Computed values

## Si: the Si(001) surface with 2 Cl and 2 H added, structure bbcddf
PBEsol results
total energy change from the initial state: -1.30 eV